Calculated properties

| compound | space group | functional | remark | result |
|---|---|---|---|---|
| ZnO (zinc oxide) | P63mc | r2SCAN+SOC | The undoped crystal's own electrons and holes change the coefficient by 10 μV/K or more up to 10¹⁸ per cm³ at 900 K, and the second set's often at heavier doping and lower temperature too. Those values hang on the gap, and on giving electrons and holes the same relaxation time. r2SCAN usually makes a gap too narrow | undoped conductivity over relaxation time (a, 600 K) 0.00011 ×10¹⁸ per Ω m s; undoped conductivity over relaxation time (a, 900 K) 0.0082 ×10¹⁸ per Ω m s; undoped conductivity over relaxation time (c, 600 K) 0.00010 ×10¹⁸ per Ω m s; undoped conductivity over relaxation time (c, 900 K) 0.0079 ×10¹⁸ per Ω m s |
| Ba2ZnAs2 | Ibam | r2SCAN+SOC | The undoped crystal's own electrons and holes change the coefficient by 10 μV/K or more up to 10¹⁹ per cm³ at 900 K, and the second set's often at heavier doping and lower temperature too. Those values hang on the gap, and on giving electrons and holes the same relaxation time. r2SCAN usually makes a gap too narrow. HSE06 gives these bands a gap of 1.11 eV | undoped conductivity over relaxation time (600 K) 0.0020 ×10¹⁸ per Ω m s; undoped conductivity over relaxation time (900 K) 0.063 ×10¹⁸ per Ω m s |
| CuGeSiP3 | Cm | HSE06+SOC | - | undoped conductivity over relaxation time (best conducting, 300 K) 0.0051 ×10¹⁸ per Ω m s; undoped conductivity over relaxation time (best conducting, 600 K) 0.58 ×10¹⁸ per Ω m s; undoped conductivity over relaxation time (best conducting, 900 K) 3.5 ×10¹⁸ per Ω m s; undoped conductivity over relaxation time (second, 300 K) 0.0012 ×10¹⁸ per Ω m s; undoped conductivity over relaxation time (second, 600 K) 0.12 ×10¹⁸ per Ω m s; undoped conductivity over relaxation time (second, 900 K) 0.72 ×10¹⁸ per Ω m s |
| CdZnTeSe | Cc | r2SCAN+SOC | - | undoped conductivity over relaxation time (best conducting, 600 K) 3.4e-05 ×10¹⁸ per Ω m s; undoped conductivity over relaxation time (best conducting, 900 K) 0.0030 ×10¹⁸ per Ω m s; undoped conductivity over relaxation time (second, 600 K) 3e-05 ×10¹⁸ per Ω m s; undoped conductivity over relaxation time (second, 900 K) 0.0027 ×10¹⁸ per Ω m s; undoped conductivity over relaxation time (third, 600 K) 2.9e-05 ×10¹⁸ per Ω m s; undoped conductivity over relaxation time (third, 900 K) 0.0026 ×10¹⁸ per Ω m s |
| cuprostibite (dicopper antimonide) | - | r2SCAN+SOC | The undoped crystal's own electrons and holes change the coefficient by 10 μV/K or more up to 10²¹ per cm³ at 300 K, up to 10²¹ at 600 K and up to 10²¹ at 900 K, and the second set's often at heavier doping and lower temperature too. Those values hang on the overlap, and on giving electrons and holes the same relaxation time. r2SCAN can close a real gap | undoped conductivity over relaxation time (a, 300 K) 920 ×10¹⁸ per Ω m s; undoped conductivity over relaxation time (a, 600 K) 920 ×10¹⁸ per Ω m s; undoped conductivity over relaxation time (a, 900 K) 920 ×10¹⁸ per Ω m s; undoped conductivity over relaxation time (c, 300 K) 610 ×10¹⁸ per Ω m s; undoped conductivity over relaxation time (c, 600 K) 610 ×10¹⁸ per Ω m s; undoped conductivity over relaxation time (c, 900 K) 610 ×10¹⁸ per Ω m s |
| Y3In3ZrSe8 | R-3m | r2SCAN+SOC | The undoped crystal's own electrons and holes change the coefficient by 10 μV/K or more up to 10¹⁸ per cm³ at 300 K, up to 10¹⁹ at 600 K and up to 10¹⁹ at 900 K, and the second set's often at heavier doping and lower temperature too. Those values hang on the gap, and on giving electrons and holes the same relaxation time. r2SCAN usually makes a gap too narrow. HSE06 gives these bands a gap of 0.48 eV | undoped conductivity over relaxation time (300 K) 0.031 ×10¹⁸ per Ω m s; undoped conductivity over relaxation time (600 K) 0.58 ×10¹⁸ per Ω m s; undoped conductivity over relaxation time (900 K) 1.9 ×10¹⁸ per Ω m s |
| NbSiSb | P4/nmm | HSE06+SOC | - | undoped conductivity over relaxation time (300 K) 100 ×10¹⁸ per Ω m s; undoped conductivity over relaxation time (600 K) 110 ×10¹⁸ per Ω m s; undoped conductivity over relaxation time (900 K) 110 ×10¹⁸ per Ω m s |
| InF | P4/nmm | HSE06+SOC | - | undoped conductivity over relaxation time (300 K) 98 ×10¹⁸ per Ω m s; undoped conductivity over relaxation time (600 K) 99 ×10¹⁸ per Ω m s; undoped conductivity over relaxation time (900 K) 100 ×10¹⁸ per Ω m s |
| HoAgTe2 | P-421m | r2SCAN+SOC | The undoped crystal's own electrons and holes change the coefficient by 10 μV/K or more up to 10¹⁸ per cm³ at 900 K, and the second set's often at heavier doping and lower temperature too. Those values hang on the gap, and on giving electrons and holes the same relaxation time. r2SCAN usually makes a gap too narrow. In the DFT code and without spin-orbit coupling, HSE06 gives these bands a gap of 1.42 eV | undoped conductivity over relaxation time (600 K) 0.00025 ×10¹⁸ per Ω m s; undoped conductivity over relaxation time (900 K) 0.014 ×10¹⁸ per Ω m s |
| SrCu2GeSe4 | Ama2 | r2SCAN+SOC | The undoped crystal's own electrons and holes change the coefficient by 10 μV/K or more up to 10¹⁹ per cm³ at 900 K, and the second set's often at heavier doping and lower temperature too. Those values hang on the gap, and on giving electrons and holes the same relaxation time. r2SCAN usually makes a gap too narrow. HSE06 gives these bands a gap of 1.70 eV | undoped conductivity over relaxation time (600 K) 0.0011 ×10¹⁸ per Ω m s; undoped conductivity over relaxation time (900 K) 0.038 ×10¹⁸ per Ω m s |
| Cu2CdSiSe4 | I-42m | HSE06+SOC | - | undoped conductivity over relaxation time (a, 900 K) 0.00073 ×10¹⁸ per Ω m s; undoped conductivity over relaxation time (c, 900 K) 0.00069 ×10¹⁸ per Ω m s |
| Be2SnSiP4 | I-4 | HSE06+SOC | - | undoped conductivity over relaxation time (a, 900 K) 0.00030 ×10¹⁸ per Ω m s; undoped conductivity over relaxation time (c, 900 K) 0.00019 ×10¹⁸ per Ω m s |
| Hf2N2S | P-3m1 | HSE06+SOC | - | undoped conductivity over relaxation time (900 K) 8e-05 ×10¹⁸ per Ω m s |
| GeS (germanium monosulfide) | P21/m | HSE06+SOC | - | undoped conductivity over relaxation time (best conducting, 300 K) 0.00021 ×10¹⁸ per Ω m s; undoped conductivity over relaxation time (best conducting, 600 K) 0.054 ×10¹⁸ per Ω m s; undoped conductivity over relaxation time (best conducting, 900 K) 0.47 ×10¹⁸ per Ω m s; undoped conductivity over relaxation time (second, 300 K) 0.00019 ×10¹⁸ per Ω m s; undoped conductivity over relaxation time (second, 600 K) 0.047 ×10¹⁸ per Ω m s; undoped conductivity over relaxation time (second, 900 K) 0.37 ×10¹⁸ per Ω m s |
| β-hafnium nitride iodide | - | r2SCAN+SOC | The undoped crystal's own electrons and holes change the coefficient by 10 μV/K or more up to 10¹⁸ per cm³ at 900 K, and the second set's often at heavier doping and lower temperature too. Those values hang on the gap, and on giving electrons and holes the same relaxation time. r2SCAN usually makes a gap too narrow. HSE06 gives these bands a gap of 1.32 eV | undoped conductivity over relaxation time (600 K) 0.0025 ×10¹⁸ per Ω m s; undoped conductivity over relaxation time (900 K) 0.061 ×10¹⁸ per Ω m s |
| HfTe5 (hafnium pentatelluride) | Cmcm | HSE06+SOC | - | undoped conductivity over relaxation time (a, 300 K) 1.8 ×10¹⁸ per Ω m s; undoped conductivity over relaxation time (a, 600 K) 9.1 ×10¹⁸ per Ω m s; undoped conductivity over relaxation time (a, 900 K) 22 ×10¹⁸ per Ω m s; undoped conductivity over relaxation time (b, 300 K) 0.030 ×10¹⁸ per Ω m s; undoped conductivity over relaxation time (b, 600 K) 0.14 ×10¹⁸ per Ω m s; undoped conductivity over relaxation time (b, 900 K) 0.35 ×10¹⁸ per Ω m s |
| CaCdPb | P-62m | HSE06+SOC | - | undoped conductivity over relaxation time (a, 300 K) 110 ×10¹⁸ per Ω m s; undoped conductivity over relaxation time (a, 600 K) 110 ×10¹⁸ per Ω m s; undoped conductivity over relaxation time (a, 900 K) 110 ×10¹⁸ per Ω m s; undoped conductivity over relaxation time (c, 300 K) 88 ×10¹⁸ per Ω m s; undoped conductivity over relaxation time (c, 600 K) 91 ×10¹⁸ per Ω m s; undoped conductivity over relaxation time (c, 900 K) 96 ×10¹⁸ per Ω m s |
| AgCuGa2Te2Se2 | C2 | r2SCAN+SOC | The undoped crystal's own electrons and holes change the coefficient by 10 μV/K or more up to 10¹⁸ per cm³ at 600 K and up to 10¹⁹ at 900 K, and the second set's often at heavier doping and lower temperature too. Those values, of which some even have their sign reversed, hang on the gap, and on giving electrons and holes the same relaxation time. r2SCAN usually makes a gap too narrow. HSE06 gives these bands a gap of 1.07 eV | undoped conductivity over relaxation time (300 K) 5e-05 ×10¹⁸ per Ω m s; undoped conductivity over relaxation time (600 K) 0.021 ×10¹⁸ per Ω m s; undoped conductivity over relaxation time (900 K) 0.21 ×10¹⁸ per Ω m s |
| CrW3O12 | P1 | r2SCAN+SOC | - | undoped conductivity over relaxation time (best conducting, 900 K) 9.1e-05 ×10¹⁸ per Ω m s; undoped conductivity over relaxation time (second, 900 K) 7.6e-05 ×10¹⁸ per Ω m s; undoped conductivity over relaxation time (third, 900 K) 6e-05 ×10¹⁸ per Ω m s |
| BaSrMgSb2 | Cmc21 | HSE06+SOC | - | undoped conductivity over relaxation time (a, 600 K) 0.0012 ×10¹⁸ per Ω m s; undoped conductivity over relaxation time (a, 900 K) 0.038 ×10¹⁸ per Ω m s; undoped conductivity over relaxation time (b, 600 K) 0.00034 ×10¹⁸ per Ω m s; undoped conductivity over relaxation time (b, 900 K) 0.011 ×10¹⁸ per Ω m s; undoped conductivity over relaxation time (c, 600 K) 0.00069 ×10¹⁸ per Ω m s; undoped conductivity over relaxation time (c, 900 K) 0.019 ×10¹⁸ per Ω m s |
| Ca3AsP | P21/c | r2SCAN+SOC | The undoped crystal's own electrons and holes change the coefficient by 10 μV/K or more up to 10¹⁸ per cm³ at 900 K, and the second set's often at heavier doping and lower temperature too. Those values hang on the gap, and on giving electrons and holes the same relaxation time. r2SCAN usually makes a gap too narrow. HSE06 gives these bands a gap of 1.48 eV | undoped conductivity over relaxation time (best conducting, 600 K) 4e-05 ×10¹⁸ per Ω m s; undoped conductivity over relaxation time (best conducting, 900 K) 0.0044 ×10¹⁸ per Ω m s; undoped conductivity over relaxation time (second, 600 K) 2.2e-05 ×10¹⁸ per Ω m s; undoped conductivity over relaxation time (second, 900 K) 0.0034 ×10¹⁸ per Ω m s; undoped conductivity over relaxation time (third, 600 K) 2e-05 ×10¹⁸ per Ω m s; undoped conductivity over relaxation time (third, 900 K) 0.0020 ×10¹⁸ per Ω m s |
| CaGaSn | P63/mmc | HSE06+SOC | - | undoped conductivity over relaxation time (a, 300 K) 57 ×10¹⁸ per Ω m s; undoped conductivity over relaxation time (a, 600 K) 60 ×10¹⁸ per Ω m s; undoped conductivity over relaxation time (a, 900 K) 63 ×10¹⁸ per Ω m s; undoped conductivity over relaxation time (c, 900 K) 82 ×10¹⁸ per Ω m s |
| Cd3BeTe4 | I-42m | HSE06+SOC | - | undoped conductivity over relaxation time (900 K) 5.2e-05 ×10¹⁸ per Ω m s |
| Ga2AlAsTe3 | Cm | r2SCAN+SOC | The undoped crystal's own electrons and holes change the coefficient by 10 μV/K or more up to 10¹⁹ per cm³ at 600 K and up to 10¹⁹ at 900 K, and the second set's often at heavier doping and lower temperature too. Those values, of which some even have their sign reversed, hang on the gap, and on giving electrons and holes the same relaxation time. r2SCAN usually makes a gap too narrow. HSE06 gives these bands a gap of 0.75 eV | undoped conductivity over relaxation time (third, 300 K) 0.00031 ×10¹⁸ per Ω m s; undoped conductivity over relaxation time (third, 600 K) 0.053 ×10¹⁸ per Ω m s; undoped conductivity over relaxation time (third, 900 K) 0.34 ×10¹⁸ per Ω m s |